Dy3AlC [Pm-3m] by r²SCAN → constant-volume heat capacity at 50 K 44.5 J/(mol K), constant-volume heat capacity at 100 K 79.0 J/(mol K), constant-volume heat capacity at 200 K 104.5 J/(mol K), constant-volume heat capacity at 298 K 114.0 J/(mol K), constant-volume heat capacity at 600 K 121.5 J/(mol K), constant-volume heat capacity at 1000 K 123.5 J/(mol K)